Crystal  Space group  System  Theory  Remark  Result  lab value
Cu2CdSiS4  Pmn21  Ca substituting for Cu, 1 in 8  LDA  -  computed widest gap near the Fermi level 0.937 eV; computed gap between filled and empty levels 0.000 eV  undoped Cu2CdSiS4 (wurtz-stannite, Pmn21): band gap 2.45 eV (300 K, indirect)
CaAgAsO4  I-4  neutral fluorine in an interstitial position, 28-atom cell  HSE12  -  computed widest gap near the Fermi level 2.202 eV; computed gap between filled and empty levels 1.900 eV; net spin moment of the cell 1 μB; largest spin moment on one atom 0.529 μB  -
BeHgS2  P-4m2  indium-for-mercury substitution, 1 in 8  PBEsol+D3(BJ)  -  computed widest gap near the Fermi level 0.977 eV; computed gap between filled and empty levels 0.000 eV  -
InAl3P2As2  Cm  -  HSE  -  computed widest gap near the Fermi level 2.143 eV; computed gap between filled and empty levels 2.143 eV  -
zinc-blende cadmium sulphide  F-43m  titanium-for-cadmium substitution, 1 in 16  HSE  -  computed widest gap near the Fermi level 1.787 eV; computed gap between filled and empty levels 0.471 eV  undoped CdS (sphalerite, F-43m): band gap 2.42 eV (298 K)
Ba3RhC3N3  P63/m  -  revM06  -  computed widest gap near the Fermi level 1.911 eV; computed gap between filled and empty levels 1.911 eV  -
Cd3HgSe4  Pmc21  neutral mercury interstitial, 32-atom cell  r²SCAN  -  computed widest gap near the Fermi level 0.533 eV; computed gap between filled and empty levels 0.533 eV  -
MgCd3O4  Cmmm  neutral vacancy on the magnesium sublattice, 32-atom cell  SCAN  doubtful: the moment doesn't fit the electron count, so bands are partly filled on this k-mesh  computed widest gap near the Fermi level 0.674 eV; computed gap between filled and empty levels 0.000 eV  -
Na2TlSbI6  R3  Pb substituting for Na (site 1 of 2), 1 in 8  r²SCAN  -  computed widest gap near the Fermi level 1.818 eV; computed gap between filled and empty levels 0.000 eV  -
NaBa3SbO6  R-3c  neutral sodium on the barium site, 44-atom cell  DSH  -  computed widest gap near the Fermi level 4.654 eV; computed gap between filled and empty levels 0.963 eV; net spin moment of the cell 1 μB; largest spin moment on one atom 0.302 μB  -
Cd6S5Se  P2/m  -  r2SCAN+D3(BJ)  -  computed widest gap near the Fermi level 0.420 eV; computed gap between filled and empty levels 0.420 eV  -
CsRbAgSb  P21/m  radium-for-rubidium substitution, 1 in 8  HSE  -  computed widest gap near the Fermi level 1.519 eV; computed gap between filled and empty levels 0.000 eV  -
LaBiO2Te  I4mm  lead-for-bismuth substitution, 1 in 5  r2SCAN+rVV10  doubtful: the moment doesn't fit the electron count, so bands are partly filled on this k-mesh  computed widest gap near the Fermi level 1.437 eV; computed gap between filled and empty levels 0.000 eV  -
Mg2CdZnSe4  Cm  -  GW (G0W0@PBEsol)  -  computed widest gap near the Fermi level 2.397 eV; computed gap between filled and empty levels 2.397 eV  -
Cd4ZnS4Te  Cm  neutral Cd vacancy (site 2 of 4), 30-atom cell  HSE  -  computed widest gap near the Fermi level 0.731 eV; computed gap between filled and empty levels 0.000 eV  -
monoclinic InVO4  C2/m  Pb substituting for In (site 1 of 2), 1 in 4  revTPSS  -  computed widest gap near the Fermi level 1.700 eV; computed gap between filled and empty levels 0.183 eV  -